Computed values

compound & symmetry & functional & 300 K effective density of valence-band states N$_{V}$ [cm^-3] & separation of the two highest valence bands in the VBM spin channel [eV] & energy offset to the valence-band maximum of the other spin channel [eV] \\
\hline
Sc$_{2}$VO$_{5}$ & Pna2$_{1}$, #33 & r2SCAN+U & 7.5e+20 & 0.00 & 1.68 \\
Ca$_{7}$Cu$_{17}$O$_{24}$ & Pm, #6 & r2SCAN & 1.6e+20 & 0.01 & 0.04 \\
CaLaMnFeO$_{6}$ & Pc, #7 & r2SCAN+U & 6.1e+19 & 0.00 & 0.60 \\
RbFeTeO$_{6}$ & P312, #149 & r2SCAN+U & 1.5e+21 & 0.03 & 0.07 \\
K3LiPu2Se6 & C2/m & r2SCAN+rVV10 & 5.5e+20 & 0.00 & 0.58 \\
Cr$_{4}$OF$_{11}$ & P1, #1 & r2SCAN+U & 1.1e+21 & 0.25 & 2.03 \\
NiC4N6 & P42/mnm & r2SCAN & 8.1e+19 & 0.00 & 0.46 \\
LuCrOS2 & C2/m & r2SCAN & 9e+18 & 0.61 & 0.04 \\
Mn3Fe2Ge3O12 & Ia-3d & r2SCAN+U & 2.2e+21 & 0.00 & 0.26 \\
SrVO$_{3}$ & Cmcm, #63 & r2SCAN+U & 2.9e+21 & 0.00 & 2.07 \\
NaFe$_{3}$V$_{3}$O$_{12}$ & P1, #1 & r2SCAN+U & 7.4e+20 & 1.33 & 0.11 \\
CaAg$_{5}$F$_{8}$ & I$\bar{4}$, #82 & r2SCAN & 5.4e+20 & 0.02 & 0.07 \\
V$_{6}$O$_{7}$F$_{5}$ & P1, #1 & r2SCAN+U & 2.6e+20 & 0.09 & 2.30 \\
In$_{2}$NpCl$_{8}$ & C2/m, #12 & r2SCAN+rVV10 & 9e+19 & 0.27 & 0.85 \\
Ba$_{3}$FeF$_{9}$ & Pnma, #62 & r2SCAN+U & 2.2e+21 & 0.00 & 0.06 \\
BaCu(SeO$_{3}$)$_{2}$ & Pmn2$_{1}$, #31 & r2SCAN & 2.5e+20 & 0.00 & 0.11 \\